{"compound": "La3PtGa5O14", "space_group": "P321, No. 150", "method": "r²SCAN", "remark": "signs depend on the cell's orientation", "second-harmonic coefficient (d11) [pm/V]": -2.81}
{"compound": "Fm-3m CeO2(111) on P63/m Si3N4(0001)", "method": "r²SCAN+rVV10", "work of separation [J/m²]": 3.02, "shortest distance across [Å]": 1.66, "interface dipole [eV]": -1.53}